Simulation summary

cubic Nb$_6$NiAg (Pm$\bar{3}$, #200) was studied in DFT-r2SCAN, where its volume of the unit cell (8 atoms) equals 136.4 Å³ and its volume per atom equals 17.06 Å³. GaAlTe2Se (Cc) was studied in PET-MAD-S 1.6+D3(BJ) (machine-learned potential), where its volume of the conventional unit cell (Z = 4) equals 588.0 Å³. Within DFT-PBEsol, La2FeCoO6 (R-3) is found to have a unit cell volume (hexagonal axes, Z = 3) of 334.8 Å³ and a volume per atom of 11.16 Å³. Within DFT-PBE, orthorhombic ordered Sr$_{0.5}$Ca$_{0.5}$Ga$_4$ (Cmmm, #65) is found to have a cell volume V (20 atoms) of 430.9 Å³. Within DFT-PBE, rutile GeO2 (P42/mnm) is found to have a conventional cell volume of 58.31 Å³ and a number of atoms in the cell of 6. Within HISS, monoclinic IrNiCu$_4$Ag (Cm, #8) is found to have a cell volume of 179.7 Å³ and a number of formula units Z of 2. SnSi2 (Fm-3m) was studied in PET-OMAD-S (machine-learned potential), where its unit-cell volume (Z = 4) equals 269.2 Å³. Within PET-OMat-S+D3(BJ) (machine-learned potential), Ag2LaSbTe3S (Pm) is found to have a cell volume (Z = 1) of 215.9 Å³ and a volume per atom of 26.99 Å³. orthorhombic LiAgMnTe$_2$ (Fdd2, #43) was studied in DFT-r2SCAN, where its unit cell volume (40 atoms) equals 1085 Å³. tetragonal NaLi$_3$S$_2$ (P$\bar{4}$m2, #115) was studied in DFT-r2SCAN, where its cell volume V equals 104.3 Å³ and its number of formula units Z equals 1. tetragonal SnZrSe$_4$ (I$\bar{4}$, #82) was studied in DFT-PBE, where its conventional cell volume equals 415.7 Å³, its number of formula units Z equals 2 and its volume per atom equals 34.64 Å³. Within DFT-r2SCAN, tetragonal CaFeNiAs$_2$ (I$\bar{4}$m2, #119) (remark: not the ground state) is found to have a cell volume (10 atoms) of 170.0 Å³.